DFT results

With r²SCAN+U, we obtain for FeMoO₃ (C2/m, #12) a computed Kane energy of the transition across the least direct gap of 0.05 eV, a computed height of the onset of absorption above the band gap of 0.41 eV, a birefringence at 589 nm of 0.520 and a refractive index at 589 nm of 2.73.